Simulation summary

[PET-MAD-S 1.6 (machine-learned potential)] Hf2BC (Amm2): volume of the unit cell (Z = 2) = 95.78 Å³
[DFT (r2SCAN)] SrCo2GeO6 (P63/m): volume of the unit cell = 243.6 Å³, number of formula units Z = 2
[DFT (r2SCAN)] Ag2CdSiSe3S (Cm): volume of the unit cell = 396.3 Å³, number of formula units Z = 2
[DFT (PBEsol)] niobium selenide (Nb2Se5) (I4/mmm): volume of the unit cell (14 atoms) = 545.2 Å³
[r2SCAN+rVV10] AlCrGeSe5 (R3m): volume of the unit cell (hexagonal axes) = 541.7 Å³, number of atoms in the cell = 24
[PBE+D3(BJ)] HfSnS2Se2 (P2/m): volume of the unit cell (Z = 1) = 142.9 Å³, volume per atom = 23.81 Å³
[DFT (r2SCAN)] Fe4Co3 (R-3m): volume of the unit cell (hexagonal axes, 21 atoms) = 239.2 Å³
[DFT (PBEsol)] ordered Mg0.25Cd0.75O (Pmmm): volume of the unit cell (8 atoms) = 98.02 Å³, volume per atom = 12.25 Å³
[DFT (r2SCAN)] zirconium hafnium titanium oxide (ZrHfTiO) (Immm): volume of the unit cell = 256.8 Å³, number of atoms in the cell = 16, volume per atom = 16.05 Å³
[r2SCAN+D3] barium cobalt tungsten oxide (Ba2CoWO6) (Fm-3m): volume of the unit cell = 527.2 Å³, number of formula units Z = 4
[DFT (PBEsol)] CaAl2Si2-type BaCd2As2 (P-3m1): volume of the unit cell (5 atoms) = 133.6 Å³
[vdW-DF2] intermetallic Li3Au (Fm-3m): volume of the unit cell = 254.0 Å³, number of formula units Z = 4, volume per atom = 15.87 Å³